DFT results

When Al21Ga22In2B3N48:C is calculated with HSE (32% exact exchange), the ΔE vs. unstrained binaries is 149 meV per cation.

We ran HSE (32% exact exchange) on Al17Ga29B2N48:C at a strain of −0.85% and found that its ΔE vs. unstrained binaries is 89 meV per cation.